DFT results

With HSE06+BSE, we obtain for Y2O2Se (space group P-3m1, No. 164) (+2.4% biaxial strain in the (0001) plane) a n(589 nm) with excitonic effects of 2.346.